Calculated properties

Cu3 Sb2 (Ibam, #72) was studied in DFT-r2SCAN, where its d_NN(Cu–Cu) equals 2.54 Å and its first-neighbor distance r(Cu–Sb) equals 2.61 Å.

In12 La3 Zr1 (P4/mmm, #123) was studied in DFT-r2SCAN, where its number of electrons in occupied 5d states per La atom equals 2.5, its mean energy of the filled lanthanum 5d states measured from the Fermi level equals -2.11 eV, its number of electrons in occupied 4f states per La atom equals 0.1, its mean energy of the filled lanthanum 4f states measured from the Fermi level equals -1.11 eV, its number of electrons in occupied 4d states per Zr atom equals 3.2 and its mean energy of the filled zirconium 4d states measured from the Fermi level equals -1.90 eV.

Mg2 Zn5 (Ibam, #72) was studied in DFT-r2SCAN, where its zz component of the Mg electric-field-gradient tensor in its principal axis system equals 0.92 ×10²¹ V/m², its EFG asymmetry parameter η at the Mg site equals 0.98, its magnitude of C_Q(Mg) equals 4.41 MHz and its highest Mg NQR frequency equals 1.17 MHz.

The (001) face of Cr2 Rh5 (C2/c, #15) (16.9 Å film) was studied in DFT-PBEsol, where its magnetic moment per atom equals 0.10 μ_B/atom.

Within DFT-r2SCAN, Al2 Au4 Mg3 (C2/m, #12) is found to have a bulk resistivity times mean free path along the axis where the product is largest of 12.1 ×10⁻¹⁶ Ω m².

Bi1 Ca2 Pd5 (I4mm, #107) was studied in DFT-r2SCAN, where its bulk resistivity times mean free path along the axis where the product is largest equals 16.9 ×10⁻¹⁶ Ω m².

Cs4TlI4Cl (I4) was studied in DFT-r2SCAN, where its minimum optical phonon frequency ω_min at the Γ point (imaginary modes negative) equals 22.91 cm^-1.

Within DFT (LDA), Al1 B4 P4 Sb1 (I-4, #82) (remark: doubtful: it includes the strain energy of another functional's geometry) is found to have an E_f of -0.20 eV per atom.

Within r²SCAN with spin–orbit coupling, K2 Li1 O4 Re1 (I-4, #82) is found to have a r2SCAN-calculated gap including spin-orbit effects of 1.82 eV.

Within HSEsol, K2 Si1 Te4 (P2_1/c, #14) is found to have an E_f of -0.65 eV per atom.

delafossite RhPdO2 was studied in HISS, where its electronic DOS in a window of about ±0.2 eV centered on the Fermi energy equals 0.080 states/eV per atom.

The (110) face of O3 Si1 V1 (C2/c, #15) (O-terminated, with V beneath) was studied in r²SCAN+U, where its computed E_g,surf equals 1.50 eV.

Within DFT-r2SCAN, B7 Fe1 Ho3 (Cmcm, #63) is found to have a shear modulus of 157 GPa and an E of 363 GPa.

Within r²SCAN shifted to the HSE06 gap, RbZn(SO4)Cl (P21/c) is found to have a refractive index at 589 nm for light polarized along b of 1.57, a 589 nm refractive index for polarization 16° off the c-axis of 1.57 and a principal refractive index at 589 nm (10° from a) of 1.61.

Ga2 Ge1 Te4 (I-4, #82) was studied in r²SCAN+rVV10 shifted to the HSE06 gap, where its computed absorption edge offset above E_g equals 1.03 eV, its absorption threshold for vertical transitions at α = 10 μm⁻¹ equals 1.64 eV, its α_dir(589 nm) equals 26 per μm and its ideal solar cell efficiency η (thickness L = 0.5 μm, direct absorption) equals 6.9 %.

The (31-1) surface of Zn16Si16Sb31As (C2) was studied in DFT-r2SCAN (remark: may be polar), where its surface energy σ equals 0.70 J/m^2.

Within r²SCAN+rVV10, Ca2 Sb2 Zn1 (Ibam, #72) is found to have a magnitude of C_Q(Zn) of 4.36 MHz, a highest Zn NQR frequency of 1.31 MHz, a zz component of the Sb electric-field-gradient tensor in its principal axis system of -14.4 ×10²¹ V/m², an EFG asymmetry parameter η at the Sb site of 0.38, a magnitude of C_Q(Sb) of 189 MHz and a highest Sb NQR frequency of 55.3 MHz.

Within r²SCAN+rVV10, PdS2 on WTeSe is found to have a binding energy between the layers of 16.7 meV/Å², an interlayer spacing of 3.30 Å and a potential step due to the interface dipole of 0.00506 eV.

Within r²SCAN+rVV10 shifted to the HSE06 gap, C2 Cd1 O6 Tl2 (R-3m, #166) is found to have a zero-frequency electronic refractive index of 1.94, an ε_∞ of 3.78, a n(589 nm) of 1.99, an optical birefringence (λ → ∞) of 0.202, an optical anisotropy Δn (589 nm) of 0.220 and a V-number of 29.

C2 Cr3 Ge1 (P6_3/mmc, #194) was studied in DFT-r2SCAN, where its bulk resistivity times mean free path along the axis where the product is largest equals 20.3 ×10⁻¹⁶ Ω m² and its charge-current spin polarization P_j equals -11 %.

Within r²SCAN+U, NaUCl5 (C2/c) is found to have an electron density-of-states effective mass of 29 mₑ, an electron effective density of states (Nc) at 300 K of 3.8e+21 cm^-3, a CB1–CB2 separation within the CBM spin channel of 0.34 eV, a hole mass of 43 mₑ, a hole density-of-states effective mass of 16 mₑ and an effective density of states for holes at T = 300 K of 1.7e+21 cm^-3.

Ca1 O1 Se1 Zn1 (P6_3mc, #186) (at 300 K) was studied in DFT-r2SCAN, where its median heat-carrier MFP equals 23 nm, its median speed of heat-carrying phonons equals 2.5 km/s and its median lifetime of the phonons responsible for heat conduction equals 9.9 ps.

GdAl3(BO3)4 (R32) (at 600 K) was studied in DFT-r2SCAN, where its median heat-carrier MFP equals 8.8 nm, its median speed of heat-carrying phonons equals 3.3 km/s and its median lifetime of the phonons responsible for heat conduction equals 2.5 ps.

Within MACE-MPA-0 (machine-learned potential), B1 Cu2 Pd6 (Fm-3m, #225) is found to have a polycrystalline shear modulus in the Voigt-Reuss-Hill approximation of 46.51 GPa, a Hill-averaged Young's modulus of 125.8 GPa, an elastic constant C11 of 190.9 GPa, an elastic constant C12 of 118.0 GPa, an elastic constant C44 of 54.75 GPa and a Voigt-Reuss-Hill Poisson ratio ν_VRH of 0.353.